Calculated properties

Crystal	Space group	observed	Functional	Theoretical band gap [eV]
Ti2VTa2C5	Cm	-	optB88-vdW	0.00
HfTiO₄	P-1, #2	HfTiO4 (orthorhombic, Pbcn): optical gap 3.42 eV (film, annealed, indirect allowed transition, XPS Hf:Ti 0.38:0.62, optical absorption)	HSE06 hybrid DFT	4.93
MgRhF₆	C2/m, #12	-	HSE06 hybrid DFT	2.19
Zr₂NbSe₆	C2/m, #12	-	r2SCAN+rVV10	0.00